First-principles data

Task: estimate the HSE result for Sm2Ga2Te (R-3m).
Answer: D$_{calc}$ 7.42 g cm⁻³ and energy relative to competing phases -64 meV/atom